Calculated properties

1. Ni3Si [Pm-3m]: rev-vdW-DF2 electronic density of states near the Fermi level (within about 0.2 eV) 0.566 states/eV per atom, average vF 1.469 10⁵ m/s, arithmetic mean of the Voigt and Reuss shear moduli 107.4 GPa, isotropic Young's modulus in the Voigt–Reuss–Hill (VRH) scheme 277.2 GPa, c11 324.1 GPa, c12 168.9 GPa [experimental value: Young's modulus = 139.3 GPa]
2. F-43m GaSb(110) on P4mm PbTiO3(100): r²SCAN+rVV10 work of separation 0.532 J/m2, smallest cross-interface atomic separation 1.97 Å, dipole potential step across the interface 0.466 eV
3. C7H8N2O4 [#2]: r²SCAN+rVV10 shifted to the HSE06 gap absorption threshold for vertical transitions at α = 1 μm⁻¹ 3.98 eV, calculated onset energy in excess of the band gap Eg 0.25 eV, absorption threshold for vertical transitions at α = 10 μm⁻¹ 4.99 eV, direct-transition absorption coefficient α(589 nm) 0.00 per μm, maximum theoretical PV efficiency for a 0.5-micrometer-thick absorber (direct absorption only) 0.1 %
4. Sr3Ir4In4 [I-43m]: r2SCAN D(EF) 0.62 per eV per atom
5. LiPbPuBr6 [#163]: r²SCAN+rVV10 magnitude of the Pu spin magnetic moment with spin-orbit coupling 4.63 Bohr magnetons, total spin magnetic moment with spin-orbit coupling 4.86 μB per formula unit
6. Rh3CuAl4 [#123]: PBEsol cell volume per atom 13 Å³ per atom
7. Ga2ZnSnN4 [Pm]: PBEsol (remark: doubtful: the gap is so narrow that the bands may be inverted) conduction-band effective mass 0.07 mₑ
8. TbNiB4 [#139]: r2SCAN reflectivity (450 nm) 42 %, reflectivity (550 nm) 48 %, reflectivity (633 nm) 49 %, reflectivity (650 nm) 50 %